r2SCAN meta-GGA run on CaIr2P2 [P3221], self-trapped electron (remark: no self-trapped carrier was found) finished: polaron self-trapping energy = 0.00 eV
r2SCAN meta-GGA run on Mg2Zn3SeS4 [I-4m2], self-trapped electron (remark: no self-trapped carrier was found) finished: polaron self-trapping energy = 0.00 eV